Simulation summary

CaY2SnC (P4/mmm) by r²SCAN -> mean Bader basin volume (Ca) 13.9 Å³, mean Bader basin volume (Y) 17.3 Å³, mean Bader basin volume (Sn) 49.5 Å³, mean Bader basin volume (C) 20.8 Å³